First-principles data

compound & space group & experiment & theory & result \\
\hline
indium phosphide & - & band gap = 1.35 eV (cubic (-43m)) & PBE0@PBE & calculated band gap 1.99 eV \\
monoclinic AsF4Fe2La & C2, monoclinic & - & r2SCAN+U & density 4.35 g/cm³; energy above competing phases 205 meV/atom \\